crystal; space group; theory; result
HfTiGe2Si2; F222; PBE; volume of the conventional unit cell (24 atoms) 388.3 Å³
Hf4SnSe8Te2; P3m1; r2SCAN+rVV10; "volume of the conventional unit cell (15 atoms) 398.5 Å³; volume per atom 26.57 Å³"
alpha-lithium nitride; -; PBE; volume of the conventional unit cell (Z = 1) 44.28 Å³
Cu6ZnBi; Pmm2; SevenNet-l3i5 (machine-learned potential); volume of the conventional unit cell (Z = 1) 116.2 Å³
CoNi6Cu5; Immm; PBEsol; volume of the conventional unit cell (Z = 2) 257.8 Å³
KNaCoCl4; P21/m; r2SCAN+U+rVV10; volume of the conventional unit cell (14 atoms) 358.4 Å³
MgHg2STe2; Cm; MACE-MPA-0 (machine-learned potential); "volume of the conventional unit cell 390.5 Å³; number of formula units Z 2"
Tc4Os3Al; Pmm2; r²SCAN; "volume of the conventional unit cell 113.0 Å³; number of atoms in the cell 8; volume per atom 14.12 Å³"